DFT results

Compound; Space group; Case; Theory; Remark; Result
2H-WSe2; No. 194; P_Se-V_W complex; r2SCAN meta-GGA; "P_Se–v_W(-3) may not be converged; P_Se–v_W can rearrange into a lower defect"; binding energy (positive if they attract) (P_Se(-1) + v_W(-2) → P_Se–v_W(-3)) -0.55 eV
FeCo6Ni; Amm2; -; r2SCAN meta-GGA; -; "nearest neighbours (Co–Co) 2.42 Å; nearest neighbours (Co–Ni) 2.45 Å; nearest neighbours (Fe–Co) 2.45 Å"